PET-OMat-S (machine-learned potential) predicts that the point defect Ga<sub>Cu</sub> in Cu2 O2 Sr1 [Fddd] (1 in 12) has a ΔE<sub>sub</sub> of 0.12 eV.
r2SCAN meta-GGA predicts that ZnSiAsP [I212121] has an electric field gradient V<sub>zz</sub> at As of -13.7 ×10²¹ V/m², a (V<sub>xx</sub> − V<sub>yy</sub>)/V<sub>zz</sub> at the As site of 0.86, an absolute value of eQV_zz/h at the arsenic nucleus of 103 MHz, an As NQR frequency ν<sub>NQR</sub> (highest line) of 57.3 MHz, an electric field gradient V<sub>zz</sub> at P of -5.66 ×10²¹ V/m² and a (V<sub>xx</sub> − V<sub>yy</sub>)/V<sub>zz</sub> at the P site of 0.81.
r2SCAN meta-GGA gives Rb3CuGe4 [Pmmn] an electric field gradient V<sub>zz</sub> at Cu of -8.03 ×10²¹ V/m², a (V<sub>xx</sub> − V<sub>yy</sub>)/V<sub>zz</sub> at the Cu site of 0.13, an absolute value of eQV_zz/h at the copper nucleus of 42.7 MHz and a Cu NQR frequency ν<sub>NQR</sub> (highest line) of 21.4 MHz.
r2SCAN+rVV10 predicts that orthorhombic GeS<sub>2</sub> [Fdd2] has a net magnetization of 0.00 Bohr magnetons per atom.
r2SCAN meta-GGA gives Sc1 Zn1 Zr4 [C2/c] a shortest Zr–Zn bond length of 2.81 Å and a shortest Sc–Zn bond length of 2.90 Å.
r2SCAN+rVV10 predicts that non-crystalline HfTiO (atomic ratio Hf:Ti:O = 16.7:16.7:66.7) (remark: a learned potential made the glass) has a dielectric constant (electronic part) of 5.02 and a zero-frequency dielectric constant of 24.2.
r2SCAN meta-GGA predicts that Zr2Mn3Fe [C2] has a Zr 4d PDOS per atom integrated over occupied states of 3.2, a mean energy of the filled zirconium 4d states measured from the Fermi level of -1.75 eV, a Mn 3d PDOS per atom integrated over occupied states of 5.7, a mean energy of the filled manganese 3d states measured from the Fermi level of -2.60 eV, a Fe 3d PDOS per atom integrated over occupied states of 6.7 and a mean energy of the filled iron 3d states measured from the Fermi level of -2.34 eV.
r2SCAN meta-GGA gives KSmF4 [Pnma] (at 300 K) an a-axis lattice thermal conductivity of a single 100 nm grain of 2.1 W/m-K, an intragrain lattice thermal conductivity along b for a grain size of 100 nm of 3.6 W/m-K and a lattice thermal conductivity along the c axis within a single 100 nm grain of 1.2 W/m-K.
r2SCAN meta-GGA gives the (110) surface of Y2Ti3O9 [Pnma] a surface formation energy of 1.30 J/m².
r2SCAN meta-GGA gives Cu1 Ir1 O5 Pb1 [C2/c] a cell volume per atom of 13.1 Å³/atom.
r2SCAN meta-GGA predicts that Gd5 O12 Y3 [I2<sub>1</sub>2<sub>1</sub>2<sub>1</sub>] has a m*<sub>DOS</sub> (electrons) of 0.46 mₑ, an effective DOS N<sub>c</sub> (T = 300 K) of 7.8e+18 cm⁻³, a gap to the next-higher conduction band in the same spin channel of 0.47 eV, an energy of the opposite-spin conduction band minimum above the CBM of 0.04 eV, a hole mass of 7.2 mₑ and a hole DOS mass m<sub>dh</sub> of 7.3 mₑ.
r2SCAN meta-GGA gives Mg3PdCu2 [P-3m1] (remark: metallic, and in good metals electrons carry most of the heat) a Pugh's ratio B/G of 2.32, a longitudinal sound velocity v<sub>L</sub> of 4.93 km/s, a transverse speed of sound of 2.58 km/s, an average sound velocity of 2.89 km/s, a Debye temp. of 345 K and a minimum phonon thermal conductivity of 0.91 W/m-K.
HSE06 hybrid DFT predicts that Y2Ag2Ga3 [C2/m] has a calculated E<sub>gap</sub> of 0.00 eV.
MACE-MPA-0 (machine-learned potential) predicts that Rb6Cl2IBr3 [C2] has a cell volume per atom of 42.2 Å³/atom.
r2SCAN with HSE06 band edges gives interstitial O in AgPO3 [P21/c] (in the growth that favours it most) (remark: further charges may be stable) a formation energy (E<sub>F</sub> = E<sub>g</sub>/2) of 1.13 eV.
r2SCAN meta-GGA predicts that Mg2 S1 Se2 Zn1 [Cmc2<sub>1</sub>] has a per-axis rms displacement of Mg atoms from equilibrium at 0 K of 0.060 Å, a per-axis rms displacement of Zn atoms from equilibrium at 0 K of 0.049 Å, a per-axis rms displacement of Se atoms from equilibrium at 0 K of 0.045 Å and a per-axis rms displacement of S atoms from equilibrium at 0 K of 0.052 Å.
r2SCAN+rVV10 shifted to the HSE06 gap gives Br6 Cd1 Sr2 [P-3] a refractive index for 589 nm light polarised normal to the c axis of 2.05 and a refractive index for 589 nm light polarised parallel to the c-axis of 1.98.
r2SCAN+rVV10 gives Au1 Mn1 Te4 [P2/m] an electric field gradient V<sub>zz</sub> at Mn of -0.42 ×10²¹ V/m², an absolute value of eQV_zz/h at the manganese nucleus of 3.37 MHz and a Mn NQR frequency ν<sub>NQR</sub> (highest line) of 1.00 MHz.
r2SCAN+rVV10 predicts that Y4AgBiS8 [R3m] has an E_above_hull of 63 meV/atom, a cohesive energy of the solid of 5.17 eV atom⁻¹, a density of 4.24 g/cc and an energy of formation including the spin-orbit interaction of -1.742 eV atom⁻¹.
r2SCAN+rVV10 gives Ba6 F1 N1 Pb2 [Fm-3m] an interband contribution to ε<sub>2</sub> at 0.5 eV of 15, an interband contribution to ε<sub>2</sub> at 0.75 eV of 14, an interband contribution to ε<sub>2</sub> at 1 eV of 13, an interband contribution to ε<sub>2</sub> at 1.25 eV of 11, an interband contribution to ε<sub>2</sub> at 1.5 eV of 11 and an interband contribution to ε<sub>2</sub> at 2 eV of 14.
r2SCAN+rVV10 predicts that AcIF2 [P-3m1] has an E<sub>form</sub> of -3.73 eV atom⁻¹.
r2SCAN+U predicts that F12 Pa1 Pu2 [C2/m] has a total m<sub>s</sub> (with SOC) of 8.66 μB per formula unit.
r2SCAN+rVV10 gives C<sub>16</sub>H<sub>20</sub>NiO<sub>10</sub> [P-1] a Bader volume averaged over Ni sites of 8.8 Å³, a Bader volume averaged over H sites of 4.4 Å³, a Bader volume averaged over C sites of 9.2 Å³ and a Bader volume averaged over O sites of 15.0 Å³.
HSE06 hybrid DFT gives Sr2Ca2CuCo3O12 [Pm] a calculated spin-resolved band gap (one channel) of 0.90 eV.